Simulation summary

We ran SCAN+rVV10 on GaSbAl4N2P4 (Cm) and found that its theoretical electronic band gap is 0.70 eV.

When VMo (P4/nmm) (2 + 2 superlattice) is calculated with PBEsol, the Debye temperature derived from elastic moduli is 441.3 K.

We ran PBEsol on ZnAl₂SiN₄ (I4̄2m, #121) (fixed ZnAl₂GeN₄ cell) and found that its lowest zone-center optical phonon frequency (negative if imaginary) is 201.3 cm⁻¹, its mean clamped-ion dielectric constant is 5.083, its directionally averaged long-wavelength refractive index is 2.255 and its double refraction (n_e − n_o) is -0.028.

We ran r2SCAN on calcite CaCO3 (R-3c) and found that its electron polaron coupling constant α is 6.37, its Fröhlich electron-phonon coupling parameter for holes is 8.86 and its average longitudinal optical (LO) phonon energy is 50 meV.

We ran r2SCAN on LaY₂Ni₄Zn₂ (C2/m, #12) (remark: metallic, and in good metals electrons carry most of the heat) and found that its B/G ratio is 2.98, its compressional wave velocity is 4.43 km/s, its shear-wave speed c_s is 2.13 km/s, its mean sound speed is 2.40 km/s, its characteristic Debye temperature Θ is 272 K and its minimum phonon thermal conductivity is 0.70 W/(m·K).

When CdFeCl₁₄ (P1, #1) is calculated with r2SCAN+rVV10, the electron effective mass along [11̄0] is 31 m₀.

We ran r2SCAN on I substituting for S (site 2 of 3) in a sheet of MoVS3Se (5.56% I) (remark: doubtful) and found that its workfunction is 5.99 eV.

We ran r2SCAN+rVV10 on Nb(110) on Al2O3(0001) (corundum structure) and found that its equilibrium interface separation d_eq is 2.06 Å.

When Sm2SiO4Te (Pbcm) is calculated with r2SCAN (remark: without LO-TO splitting), the highest optical phonon frequency at Γ is 945 cm⁻¹.

When Fr2PCl7 (Fm-3m) is calculated with r2SCAN+rVV10, the electric field gradient V_zz at Fr is 0.00 ×10²¹ V/m² and the electric field gradient V_zz at P is 0.00 ×10²¹ V/m².

We ran HISS on Nb substituting for Zr in K2Li2ZrTe4 (C222) (1 in 4) and found that its theoretical energy gap between occupied and unoccupied states is 1.758 eV, its total spin moment per cell is 1 Bohr magnetons and its largest on-site spin moment is 0.790 Bohr magnetons.

We ran r2SCAN+U on PbUNbO₆ (P3̄1c, #163) and found that its shortest Nb–O bond length is 2.00 Å, its shortest U–O bond length is 2.15 Å and its shortest Pb–O bond length is 2.58 Å.